Computed values

HfNbZn4 (F-43m) was studied in r²SCAN, where its cell volume V (Z = 4) equals 370.8 Å³.

Cu2ZnGeTe4 (Ama2) was studied in MACE-MPA-0 (machine-learned potential), where its cell volume V equals 906.8 Å³ and its number of formula units Z equals 4.

Ti2NiPd (Pmm2) was studied in r²SCAN, where its cell volume V (4 atoms) equals 57.84 Å³.

Within HSE, LaYZnAl (Imm2) is found to have a cell volume V of 203.7 Å³ and a number of atoms in the cell of 8.

Within PET-OMat-S (machine-learned potential), W6C5 (C2/m) is found to have a cell volume V of 243.0 Å³ and a number of formula units Z of 2.

Within r²SCAN, Li2Au2SnPbO4 (C2) is found to have a cell volume V (20 atoms) of 317.0 Å³ and a volume per atom of 15.85 Å³.

Within r²SCAN, ZrPt4In (Cmcm) is found to have a cell volume V (24 atoms) of 425.5 Å³ and a volume per atom of 17.73 Å³.

Within r2SCAN+rVV10, ilmenite-type MgSnO3 (R-3) is found to have a cell volume V (hexagonal axes, Z = 6) of 335.8 Å³.

Within r²SCAN, CaCN2 (R-3m) is found to have a cell volume V (hexagonal axes, Z = 3) of 173.8 Å³ and a volume per atom of 14.48 Å³.

Within SevenNet-l3i5+D3(BJ) (machine-learned potential), BaCaTi2O6 (Amm2) is found to have a cell volume V of 246.7 Å³ and a number of formula units Z of 2.

Within GGA-PBEsol, BaLaTi2O6 (P4/mmm) is found to have a cell volume V of 122.1 Å³, a number of formula units Z of 1 and a volume per atom of 12.21 Å³.

Within MACE-MPA-0 (machine-learned potential), Hf4InB2P (P-6m2) is found to have a cell volume V (Z = 1) of 141.2 Å³.